Calculated properties

We ran r2SCAN+rVV10 on Cs3SmU2S6 (cesium samarium uranium sulfide) (No. 12) and found that its magnitude of the U spin magnetic moment with spin-orbit coupling, excluding 4f moments is 2.37 μ_B and its net non-4f spin moment including spin–orbit interaction is 5.71 μB per formula unit. When Na3Dy3PaS8 (R-3m) is calculated with r²SCAN, the magnitude of the Pa spin magnetic moment with spin-orbit coupling, excluding 4f moments is 0.87 μ_B and the net non-4f spin moment including spin–orbit interaction is 0.95 μB per formula unit.